Calculated properties

hybrid DFT (HSE06) run on Mn3GeO8 (Pmmm) finished: total spin moment = 3.0 μB/formula unit
DFT (r2SCAN) run on MgCoNi (Imma) finished: total spin moment = 2.08 μB/formula unit
DFT (r2SCAN) run on LaCuO3 (Pnma) finished: total spin moment = 0.00 μB/formula unit
DFT (r2SCAN) run on LaNiSn2 (Cmcm) finished: total spin moment = 0.00 μB/formula unit
r2SCAN+U run on NpSnCl6 (R-3) finished: total spin moment = 3.00 μB/formula unit
DFT (r2SCAN) run on Zr6N5 (P4/mmm) finished: total spin moment = 0.00 μB/formula unit
hybrid DFT (HSE06) run on thortveitite-type Cd2V2O7 finished: total spin moment = 0.00 μB/formula unit
r2SCAN+D4 run on K2HgO2 (I4/mmm) finished: total spin moment = 0.00 μB/formula unit
DFT (PBEsol) run on NbW2CrN2 (P4mm) (remark: another spin order may be lower) finished: total spin moment = 1.56 μB/formula unit
r2SCAN+U run on CoAuF6 (P-1) finished: total spin moment = 0.00 μB/formula unit
r2SCAN+rVV10 run on Ba2CdTeO6 (Fm-3m) finished: total spin moment = 0.00 μB/formula unit
DFT (PBEsol) run on CoPdNi (P3m1) (remark: another spin order may be lower) finished: total spin moment = 2.75 μB/formula unit